First-principles data

According to r²SCAN, Ca₂Pt₃AgSi₄ (space group P-4m2) has an imaginary part of the interband dielectric function at 3 eV of 6.1 and an imaginary part of the interband dielectric function at 5 eV of 6.7. At the r²SCAN level, IrCuAl2 (space group Cmme) shows an imaginary part of the interband dielectric function at 3 eV of 19 and an imaginary part of the interband dielectric function at 5 eV of 11. At the r²SCAN+rVV10 level, Ca6YSe8 (space group Fm-3m) shows an imaginary part of the interband dielectric function at 3 eV of 0.04 and an imaginary part of the interband dielectric function at 5 eV of 3.6. At the r²SCAN level, Ti₂S (space group Pnma) shows an imaginary part of the interband dielectric function at 0.5 eV of 65, an imaginary part of the interband dielectric function at 0.75 eV of 58, an imaginary part of the interband dielectric function at 1 eV of 42, an imaginary part of the interband dielectric function at 1.25 eV of 37, an imaginary part of the interband dielectric function at 1.5 eV of 32 and an imaginary part of the interband dielectric function at 2 eV of 23. According to r²SCAN, CaPt₃In₂ (space group P6/mmm) has an imaginary part of the interband dielectric function at 3 eV of 5.3 and an imaginary part of the interband dielectric function at 5 eV of 6.7. According to r²SCAN, La3YIn12 (space group P4/mmm) has an imaginary part of the interband dielectric function at 3 eV of 7.5 and an imaginary part of the interband dielectric function at 5 eV of 8.0. At the r²SCAN level, Li(O₂)₄ (space group R-3m) shows an imaginary part of the interband dielectric function at 0.5 eV of 14, an imaginary part of the interband dielectric function at 0.75 eV of 7.7, an imaginary part of the interband dielectric function at 1 eV of 3.3, an imaginary part of the interband dielectric function at 1.25 eV of 0.83, an imaginary part of the interband dielectric function at 1.5 eV of 0.09 and an imaginary part of the interband dielectric function at 2 eV of 0.01. According to r²SCAN, GaAl3 (space group I4/mmm) has an imaginary part of the interband dielectric function at 0.5 eV of 179, an imaginary part of the interband dielectric function at 0.75 eV of 77, an imaginary part of the interband dielectric function at 1 eV of 36, an imaginary part of the interband dielectric function at 1.25 eV of 20, an imaginary part of the interband dielectric function at 1.5 eV of 30 and an imaginary part of the interband dielectric function at 2 eV of 28.